Computed values

FePt2Ag in R-3m by DFT-r2SCAN => unscreened plasma energy of free electrons 6.95 eV, least unscreened plasma energy over polarisations 5.42 eV, lowest plasmon 23.53 eV, plasmonic quality −ε1/ε2 at 633 nm 0.65, sunlight absorbed by an opaque piece 31 %, daylight through a 10 nm film 28 %
PbAlSbO6 in P-31c by r²SCAN shifted to the HSE06 gap => refractive index at 589 nm (across c) 2.24, refractive index at 589 nm (along c) 2.38
Ga2AlP2As in I-4m2 by PBEsol on HSE06 bands + SOC => hole mobility at 300 K (in the basal plane) 323.3 cm²/(V s), hole mobility at 300 K (along c) 237.2 cm²/(V s), hole mobility at 300 K (in the strained plane, on average) 323.3 cm²/(V s), hole mobility at 300 K (normal to the strained plane) 237.2 cm²/(V s)
Na6OSe2 in P-3m1 by DFT-r2SCAN => quadrupole coupling size (O) 2.29 MHz, highest NQR line (O) 0.686 MHz, field gradient Vzz (Se) 0.33 ×10²¹ V/m², field gradient's asymmetry (Se) 0.00
C14H12F3NO4 in P-1 by r²SCAN+rVV10 => field gradient Vzz (N) -8.09 ×10²¹ V/m², field gradient's asymmetry (N) 0.14, quadrupole coupling size (N) 4.00 MHz, highest NQR line (N) 3.14 MHz
La6Pt2Se3S in C2/m by r²SCAN+rVV10 => field gradient Vzz (S) 1.09 ×10²¹ V/m², field gradient's asymmetry (S) 0.05, quadrupole coupling size (S) 1.83 MHz, highest NQR line (S) 0.917 MHz
hexagonal MoN(11-20)/monoclinic Nb2O5(100) by r²SCAN+rVV10 => shortest distance across 2.01 Å, interface dipole -1.24 eV
Ag4HgGe2S7 in Cc by DFT-HSE06 => magnetic moment 0.00 μB/atom
Cr4Mg in I4/m by MACE-MPA-0 (machine-learned potential) => formation energy 0.33 eV/atom
PbTi2O5 in Pmmn by DFT-r2SCAN => band gap's slope at 300 K (by vibrations at a fixed lattice) -0.82 meV/K, band gap's zero point shift (by vibrations at a fixed lattice) -478 meV, band gap's shift at 300 K (by vibrations at a fixed lattice) -627 meV
Ge0.05Si0.15Te0.45S0.35 glass by r²SCAN+rVV10 (remark: a learned potential made the glass; the alloy has partly unmixed) => density 3.93 g/cm³
Ca4Ag3Sn in Pmm2 by DFT-r2SCAN => unscreened plasma energy of free electrons 3.58 eV, least unscreened plasma energy over polarisations 2.57 eV, lowest plasmon 10.59 eV, plasmonic quality −ε1/ε2 at 633 nm 0.61, sunlight absorbed by an opaque piece 37 %, daylight through a 10 nm film 40 %